HSE06+D3 predicts that molybdenum diselenide (R3m, rhombohedral) has an electronic contribution to the dielectric constant of 13.51, a lowest Γ-point optical vibrational wavenumber of 183 cm-1 and a wavenumber of the highest vibrational mode at the Brillouin zone center with TO–LO splitting of 378 cm-1. Measurements on MoSe2 (2H, P63/mmc) find an electronic permittivity of 17.1 (in the basal plane, infrared reflectivity).
r²SCAN+rVV10 predicts that Ba3NbAs3Se (Pnma) has a calculated density of 5.29 g/cm^3, an energy above the convex hull of competing phases of 93 meV per atom and a cohesive energy (E_coh) of 4.53 eV atom⁻¹.